Diffusion of interstitial Hf in rhombohedral lanthanum aluminum oxide (net charge +4) was studied in r²SCAN (remark: In r2SCAN a form with the displaced host atom further from the guest, or the host further rearranged, lies up to 0.5 eV below the lowest compact form), where its migration barrier in all three dimensions equals 3.20 eV.
Within RPA+ on r2SCAN's orbitals, O-vacancy-assisted migration of O-site F in α-quartz germanium oxide (triply positive) (remark: The guest and the vacancy have formal charges of one sign, so they may repel, and be kept together only by the definition; In r2SCAN a form with the empty site further from the guest, or the host further rearranged, lies up to 0.2 eV below the lowest compact form; this method missed its lab check) is found to have a ΔE_m ([0 0 1] direction) of 2.40 eV.
Within r2SCAN+rVV10 on a learned potential's paths, Ne migration by the vacancy mechanism in Ne (space group Fm-3m) (path: the easiest) is found to have a migration energy of 0.08 eV.
Diffusion of interstitial Cu in Cu2In2Se3S (space group C2, #5) (ion charge: 1, path: the easiest) was studied in HSE06 on a learned potential's paths, where its migration energy equals 0.22 eV.
Within HSE, diffusion of interstitial H in diamond-cubic silicon (singly positive) is found to have a migration barrier in all three dimensions of 0.51 eV.
Within HSE, diffusion of interstitial Ni in zincblende gallium(III) arsenide (net charge 0) is found to have a migration barrier in all three dimensions of 0.43 eV.
Vacancy-mediated Ag self-diffusion in Ag2FeSnS4 (space group I-42m, #121) (ion charge: 1, path: the easiest) was studied in HSE06 on a learned potential's paths, where its migration energy equals 0.51 eV.
Diffusion of interstitial vanadium in zincblende gallium antimonide (singly positive, unpaired electrons: 4) was studied in r²SCAN (remark: In r2SCAN, at the lowest form, a mostly filled level lies 0.12 eV above the host's conduction edge, so with that method's gap the defect may not hold this charge there), where its migration barrier in all three dimensions equals 0.73 eV.
Diffusion of interstitial S in monoclinic zirconium oxide (doubly positive) was studied in HSE (remark: In earlier runs, with structures that HSE06 relaxed itself, its barrier was 2.32 eV, so r2SCAN's may not suit this or the later methods; this method missed its lab check), where its migration energy barrier E_m within the (1 0 0) plane equals 2.17 eV.
Diffusion of interstitial Sb in zincblende zinc telluride (singly negative) was studied in HSE (remark: The final single points moved r2SCAN's barrier by +0.14 eV, so it depends on the k-points, or on which electronic state a run finds), where its migration barrier in all three dimensions equals 0.52 eV.
O migration by the vacancy mechanism in YAlO3 (space group Pnma) (charge: -2, path: the easiest) was studied in HSE06 on a learned potential's paths, where its migration energy equals 0.56 eV.
Within r2SCAN on a learned potential's paths, diffusion of interstitial Zn in wurtzite-derived Zn3WN4 (ion charge: 2, path: the easiest) is found to have a migration energy of 0.26 eV.